First-principles data

Compound  Space group  System  Method  Remark  Result
intermetallic Sc4AgAu5  P4/mmm  -  r²SCAN  -  V_zz(Ag) 2.65 ×10²¹ V/m²; η of the EFG at Ag 0.00
CdZn4Te4S  Imm2  F on Te's site, site 4d at 0 0.3 0.3, in the growth that favours it most  r²SCAN+rVV10 with HSE06 band edges  -  formation energy (charge +1, Fermi level at VBM) 0.64 eV; formation energy (charge 0, Fermi level at VBM) 2.50 eV; formation energy (charge -1, Fermi level at VBM) 3.21 eV
Ti2Rh9Zn  P4/mmm  -  r²SCAN  -  average partial charge on titanium by Bader partitioning 1.57 e; average partial charge on rhodium by Bader partitioning -0.40 e; average partial charge on zinc by Bader partitioning 0.51 e
sillenite-type Bi12GeO20(110)/eulytine-type Bi4Ge3O12(110) heterostructure  -  -  r²SCAN+rVV10 with HSE06 band edges  -  valence band offset E_v(Bi12GeO20) − E_v(Bi4Ge3O12) 0.217 eV; conduction band offset E_c(Bi12GeO20) − E_c(Bi4Ge3O12) -0.994 eV
Ba2SiS  Cmcm  -  r²SCAN+rVV10  -  PDOS(E_F) of barium 5d orbitals per eV per atom of Ba 0.34; PDOS(E_F) of silicon 3p orbitals per eV per atom of Si 0.11; PDOS(E_F) of sulfur 3p orbitals per eV per atom of S 0.014
intermetallic FeCo3  P2_1/m  -  r²SCAN  -  volume magnetization μ_0M 2.24 T; P(E_F) -67 %
sodium zirconium tin selenide Na2ZrSn3Se6  C2/m  -  r²SCAN+rVV10  -  mean Na Bader volume 9.5 Å³; mean Zr Bader volume 14.1 Å³; mean Sn Bader volume 23.7 Å³; mean Se Bader volume 33.8 Å³
intermetallic AuIn  P6_3/mmc  -  HSE  -  volume per atom 22.5 A^3/atom
vanadium selenide V2Se3  R-3c  -  r²SCAN  not the ground state; doubtful  volume per atom 18.5 A^3/atom
SrCa8  I4/mmm  -  r²SCAN  -  average partial charge on strontium by Bader partitioning 0.86 e
Zr6MnSi2  P-62m  -  r²SCAN  -  Im ε_inter at ħω = 0.5 eV 85; Im ε_inter at ħω = 0.75 eV 56; Im ε_inter at ħω = 1 eV 42; Im ε_inter at ħω = 1.25 eV 35; Im ε_inter at ħω = 1.5 eV 27; Im ε_inter at ħω = 2 eV 20
gold indium germanide Au2InGe  Pmmn  -  r²SCAN  -  elastic modulus c11 110 GPa; elastic modulus c12 71.1 GPa; elastic modulus c13 89.3 GPa; elastic modulus c22 160 GPa; elastic modulus c23 72.7 GPa; elastic modulus c33 110 GPa